PET-OMAD-S+D3(BJ) (machine-learned potential) predicts that GaBNAs (P-6m2) (remark: doubtful: it relaxed to a cell whose proportions differ from the given one's by over 8%) has an average volume per atom of 15.1 A^3/atom.
HSE06 gives LaSiP3 (P21/c) a calculated energy gap of 1.27 eV.